{"compound": "ClSeTe", "space_group": "C2/m", "method": "r²SCAN+rVV10", "net magnetic moment [μB per formula unit]": 0.00}
{"compound": "F6InLiMn", "space_group": "P321", "method": "PBE+U", "remark": "another spin order may be lower", "magnetic moment per formula unit [μB]": 5.00}
{"compound": "Heusler AlPt2Sc", "method": "DFT (PBEsol)", "magnetic moment per formula unit [μB]": 0.00}
{"compound": "trivanadium heptaoxide", "space_group": "C2/c", "method": "r²SCAN+U", "net magnetic moment [μB per formula unit]": 1.0}
{"compound": "β-hexaboron monoxide", "method": "DFT (r2SCAN)", "net magnetic moment [μB/formula unit]": 0.00}
{"compound": "TlLaSe2", "space_group": "R-3m", "method": "HSEsol", "total magnetic moment [μB per formula unit]": 0.00}
{"compound": "Be2GeO4", "space_group": "R-3", "method": "r²SCAN+rVV10", "magnetic moment [μB/formula unit]": 0.00}
{"compound": "hexagonal yttrium oxide sulfide", "space_group": "P-3m1", "method": "DFT (r2SCAN)", "total magnetic moment [μB per formula unit]": 0.00}
{"compound": "Na5ReO6", "space_group": "C2/m", "method": "DFT (r2SCAN)", "total magnetic moment [μB/formula unit]": 0.00}
{"compound": "CrI6TlV", "space_group": "P312", "method": "hybrid DFT (HSE06)", "remark": "another spin order may be lower", "net moment [μB per formula unit]": 6.00}
{"compound": "chloryl fluoride", "space_group": "P21/c", "method": "r²SCAN+rVV10", "magnetic moment [μB per formula unit]": 0.00}
{"compound": "Na2S3U", "space_group": "C2/m", "method": "mBEEF", "remark": "doubtful: the cell isn't fully relaxed", "net moment per formula unit [μB]": 2.00}
{"compound": "As4GeHg2Si", "space_group": "I-4", "method": "r²SCAN+rVV10", "net moment per formula unit [μB]": 0.00}
{"compound": "Cu2NiO2", "space_group": "R-3m", "method": "DFT (PBEsol)", "remark": "another spin order may be lower", "magnetic moment per formula unit [μB]": 1.01}
{"compound": "NiPt3", "space_group": "Pmmm", "method": "DFT (PBEsol)", "magnetic moment [μB/formula unit]": 1.10}
{"compound": "YScGe", "space_group": "P4/nmm", "method": "DFT (r2SCAN)", "magnetic moment [μB/formula unit]": 0.3}
{"compound": "Zr2BN", "space_group": "P63/mmc", "method": "DFT (r2SCAN)", "total spin moment per formula unit [μB]": 0.00}
{"compound": "CrLaSe3", "space_group": "Pnma", "method": "DFT (PBE)", "net moment [μB/formula unit]": 0.00}
{"compound": "BaLiSn3", "space_group": "R-3m", "method": "DFT (r2SCAN)", "total magnetic moment per formula unit [μB]": 0.00}
{"compound": "BaEu2Mg2O16Si4Sr3", "space_group": "P2/c", "method": "DFT (r2SCAN)", "remark": "the magnetic order is undecided", "net moment [μB per formula unit]": 14.0}
{"compound": "Ca2NiAgN", "space_group": "P4/mmm", "method": "DFT (r2SCAN)", "magnetic moment [μB per formula unit]": 0.00}
{"compound": "CaMo2O4", "space_group": "I-4m2", "method": "DFT (r2SCAN)", "magnetic moment [μB/formula unit]": 0.00}
{"compound": "S3Se2Ta11", "space_group": "C2/m", "method": "r²SCAN+rVV10", "magnetic moment [μB/formula unit]": 0.00}
{"compound": "AlCaPd6", "space_group": "P4/mmm", "method": "DFT (r2SCAN)", "net moment [μB per formula unit]": 0.00}